Calculated properties

Calculations on Sc5Ni2Te2 (Pnma) with DFT (r2SCAN) yield a states at the Fermi level per eV per atom of its element (Sc 3d) of 0.86, a states at the Fermi level per eV per atom of its element (Ni 3d) of 0.22, a states at the Fermi level per eV per atom of its element (Te 5s) of 0.005 and a states at the Fermi level per eV per atom of its element (Te 5p) of 0.048.
Calculations on AlLaNY₂ (P4/mmm) with DFT (r2SCAN) yield a states at the Fermi level per eV per atom of its element (La 5d) of 0.62, a states at the Fermi level per eV per atom of its element (La 4f) of 0.050, a states at the Fermi level per eV per atom of its element (Y 4d) of 0.63, a states at the Fermi level per eV per atom of its element (Al 3p) of 0.020 and a states at the Fermi level per eV per atom of its element (N 2p) of 0.029.
Calculations on La₂MoO₅ (P4/m) with DFT (r2SCAN) yield a volume of 15.2 Å³/atom.
Calculations on As₂GaNa₃ (Ibam) with DFT (r2SCAN) yield a volume of 24.4 Å³/atom.
With r²SCAN+rVV10, we obtain for Br₂IPbRb (P4/mbm) a hole mass (in the ab plane) of 0.37 m_e and a hole mass (along c) of 0.16 m_e.
Calculations on BiLaMn₂O₆ (Pmc2₁) with r²SCAN+U yield a mean spins with what they induce (Mn) of 4 μB.
With r²SCAN, against HSE06's band edges, we obtain for interstitial O in Ba2CaO3 (P-3m1) a defect's acceptor level, above the valence-band top of 2.35 eV and a defect's deepest level, from the nearer band edge of 1.32 eV.
Calculations on NiPd₅ (P-62m) with DFT (r2SCAN) yield a magnetisation of 0.36 T and a spin polarisation at Fermi level of -67 %.